When Ti5CuZn2 [No. 139] is calculated with r²SCAN, the mean atomic volume is 15.6 Å³/atom.

We ran HSEsol on Ba2MnO3 [No. 71] (at the lattice parameters of Sr2MnO3) and found that its DOS within ~0.2 eV of E_F is 0.061 states/eV per atom, its spin polarization near E_F is 28.92 % and its maximum local spin moment is 2.900 μB.

When Sr2GeAsN [No. 11] (for T = 300 K) is calculated with r²SCAN, the upper cut-off frequency enclosing 50% of the integrated spectral thermal conductivity κ(ω) is 49 cm^-1 and the upper cut-off frequency enclosing 90% of the integrated spectral thermal conductivity κ(ω) is 132 cm^-1.

We ran r²SCAN on CaYAgGe [F-43m] and found that its CIE 1976 lightness is 73, its color coordinate a* is 3, its color parameter b* is -10 and its CIELAB chroma is 11.

When Y3SbAs2 [No. 164] is calculated with r2SCAN+rVV10, the modulus of rigidity is 50.8 GPa, the modulus of elasticity in tension is 125 GPa, the Poisson's ratio ν is 0.23, the ρ is 5.72 g/cm^3, the inverse volume compressibility is 77.1 GPa and the universal elastic anisotropy index is 0.72.

We ran r²SCAN on RhPt2Au [No. 123] and found that its absorptive part of the interband relative permittivity at 0.5 eV is 94, its absorptive part of the interband relative permittivity at 0.75 eV is 78, its absorptive part of the interband relative permittivity at 1 eV is 63, its absorptive part of the interband relative permittivity at 1.25 eV is 48, its absorptive part of the interband relative permittivity at 1.5 eV is 38 and its absorptive part of the interband relative permittivity at 2 eV is 23.

We ran r2SCAN+rVV10 on CsTlPdBr4 [No. 47] and found that its formation enthalpy is -1.03 eV/atom.

When La3Rh2Al9 [No. 71] is calculated with r²SCAN, the unscreened free-electron (Drude) plasma energy is 2.57 eV, the lowest principal unscreened plasma frequency is 2.31 eV, the energy of the lowest-lying plasmon is 14.07 eV, the opaque-surface solar absorptance α_sol is 43 %, the visible light transmission (VLT) through a 10 nm film is 20 % and the width of the hyperbolic region is 0.00 eV.

When Pt2AgZn [No. 123] (at a pressure of 6 GPa) is calculated with HISS, the calculated band-gap energy is 0.00 eV.

When CuAlTeS [No. 9] is calculated with r²SCAN, the √⟨u²⟩ per Cartesian component for Cu at 298 K is 0.123 Å, the √⟨u²⟩ per Cartesian component for Al at 298 K is 0.096 Å, the √⟨u²⟩ per Cartesian component for Te at 298 K is 0.092 Å and the √⟨u²⟩ per Cartesian component for S at 298 K is 0.093 Å.

When Mg2AuGa8 [No. 123] is calculated with r²SCAN, the C11 is 88.8 GPa, the C12 is 40.9 GPa, the C13 is 56.5 GPa, the C33 is 77.1 GPa, the C44 is 1.9 GPa and the C66 is 6.2 GPa.

When Nb2Pd [No. 129] is calculated with r²SCAN, the unscreened free-electron (Drude) plasma energy is 4.97 eV, the lowest principal unscreened plasma frequency is 4.06 eV, the energy of the lowest-lying plasmon is 10.55 eV, the −ε′/ε″ (633 nm) is 0.01, the opaque-surface solar absorptance α_sol is 37 % and the visible light transmission (VLT) through a 10 nm film is 15 %.

When Sn_Tl in Li5TlO4 [No. 137] (in the growth limit that most favours this defect) is calculated with r2SCAN with HSE06 band edges (remark: further charges may be stable), the defect formation energy of the +1 charge state for E_F at the valence band edge is -1.22 eV.

We ran r²SCAN on Cr3RuN [No. 221] and found that its mean atomic volume is 11.8 Å³/atom.

When CaRu2P2 [No. 139] (at the lattice parameters of CaCo2P2) is calculated with PBEsol+DMFT, the max. long-lived d moment (PM state) is 0.050 μB, the max. d-shell μ_inst is 1.392 μB and the quasi-particle mass in units of the bare band mass is 1.072.

When Cu3Ag [No. 139] is calculated with TM, the formation enthalpy is 0.09 eV/atom.